Simulation summary

[r2SCAN+U] BiCrOsO₆ [P3̄1c]: N(E_F) with SOC = 0.25 per eV per atom
[PBEsol+SOC] TiPd₂Zn [I4/mmm]: near-Fermi-level density of states (DOS, window half-width ≈ 0.4 eV) = 0.755 states/eV per atom